Computed values

| compound | symmetry | theory | remark | result |
|---|---|---|---|---|
| Bi3InSn2Se8 | C2/m | r2SCAN + spin-orbit coupling | The undoped crystal's own electrons and holes change the coefficient by 10 μV/K or more up to 10²⁰ per cm³ at 300 K, up to 10²⁰ at 600 K and up to 10²¹ at 900 K, and the second set's often at heavier doping and lower temperature too. Those values, of which some even have their sign reversed, hang on the gap, and on giving electrons and holes the same relaxation time. r2SCAN usually makes a gap too narrow. HSE06 gives these bands a gap of 0.08 eV | intrinsic Seebeck coefficient along the direction of highest electrical conductivity at room temperature -97 μV/K; intrinsic Seebeck coefficient along the direction of highest electrical conductivity at 900 K -67 μV/K; 300 K undoped thermopower along the axis of second-highest σ -98 μV/K; 600 K undoped thermopower along the axis of second-highest σ -83 μV/K; 900 K undoped thermopower along the axis of second-highest σ -72 μV/K |
| HfTi2Pd4As4 | Pm | r2SCAN + spin-orbit coupling | The undoped crystal's own electrons and holes change the coefficient by 10 μV/K or more up to 10²⁰ per cm³ at 300 K, up to 10²¹ at 600 K and up to 10²¹ at 900 K, and the second set's often at heavier doping and lower temperature too. Those values, of which some even have their sign reversed, hang on the overlap, and on giving electrons and holes the same relaxation time. r2SCAN can close a real gap. HSE06 gives these bands no gap | intrinsic Seebeck coefficient along the direction of highest electrical conductivity at room temperature 11 μV/K; intrinsic Seebeck coefficient along the direction of highest electrical conductivity at 600 K 39 μV/K; intrinsic Seebeck coefficient along the direction of highest electrical conductivity at 900 K 58 μV/K; 300 K undoped thermopower along the axis of second-highest σ -11 μV/K; 600 K undoped thermopower along the axis of second-highest σ 0 μV/K; 900 K undoped thermopower along the axis of second-highest σ 14 μV/K |